HSE run on Y₄BiTe₃(1 0 0) slab (I4/mmm), 15.3 Å thick film (remark: doubtful: it includes the strain energy of another functional's geometry) finished: surface formation energy = 0.38 J/m²
HSE12s run on Ba₅Zn₄Ga(1 1 0) slab (P4/mmm), 11.3 Å thick film (remark: doubtful: it includes the strain energy of another functional's geometry) finished: surface formation energy = 0.42 J/m²
r²SCAN run on Hf2Ta2C3 (C2/m), (100) surface, ending in half a plane of C over HfTa finished: surface formation energy = 2.92 J/m²
r2SCAN+D3(BJ) run on Ga₅PAs₄(1 0 0) slab (I4̄m2), 4.0 Å thick film finished: surface formation energy = 0.72 J/m²